Calculated properties

compound & symmetry & theory & result \\
\hline
Mo1 S2 Te2 Ti1 & P-6m2 & PBE+D3(BJ) & cell volume V 124.4 Å³; number of atoms in the cell 6 \\
N2 W1 Zr1 & P-6 & r2SCAN & cell volume V 141.2 Å³; number of atoms in the cell 12; volume per atom 11.76 Å³ \\
Co7 Ti1 & P-6m2 & PET-OMat-S (machine-learned potential) & cell volume V (Z = 1) 89.54 Å³ \\
Pd3 Zn4 & I4/mmm & r2SCAN & cell volume V (14 atoms) 194.9 Å³ \\
FeCoAlSi & Pmmm & r2SCAN & cell volume V (4 atoms) 42.64 Å³ \\
delafossite YCuO2 & R-3m & PBEsol & cell volume V (hexagonal axes, 12 atoms) 180.8 Å³; volume per atom 15.07 Å³ \\
Si1 W6 Zn1 & Pm-3 & r2SCAN & cell volume V (8 atoms) 119.9 Å³; volume per atom 14.99 Å³ \\
Al1 Ga1 N2 Ti4 & P-6m2 & PBEsol & cell volume V 102.1 Å³; number of formula units Z 1 \\